DFT results

Within r2SCAN, Pd2B (P-3m1) is found to have a net magnetic moment μ of 0.0 μB/atom.

orthorhombic Ge2 Li4 Mn3 P6 (C222) was studied in r2SCAN, where its net magnetic moment μ equals 0.3 μB/atom.

monoclinic Cl2 Cu1 Li1 (C2/m) was studied in r²SCAN+rVV10, where its net magnetic moment μ equals 0.0 μB/atom.

Within r2SCAN, rhombohedral Cs3 Pd3 Tl4 (R-3m) is found to have a net magnetic moment μ of 0.0 μB/atom.

Within r2SCAN, tetragonal B1 Li1 Mn2 O4 (I-42m) is found to have a net magnetic moment μ of 0.0 μB/atom.

Within r2SCAN, spinel magnesium indium oxide is found to have a net magnetic moment μ of 0.0 μB/atom.

Within r²SCAN+rVV10, orthorhombic Cd1 Se2 Tl2 (Ibam) is found to have a net magnetic moment μ of 0.0 μB/atom.

Within r²SCAN0, monoclinic B2 Be1 H2 O5 (C2) is found to have a net magnetic moment μ of 0.0 μB/atom.

Within r2SCAN, Ca2YH7 (Imm2) is found to have a net magnetic moment μ of 0.0 μB/atom.

Within r2SCAN, tetragonal Al5 Ga4 Rb3 (I-4m2) is found to have a net magnetic moment μ of 0.0 μB/atom.

tetragonal As1 Eu1 H1 Rh1 (P4/nmm) was studied in r2SCAN, where its net magnetic moment μ equals 0.0 μB/atom.

Within r²SCAN+rVV10, monoclinic Cl2 Ge3 La3 (C2/m) is found to have a net magnetic moment μ of 0.0 μB/atom.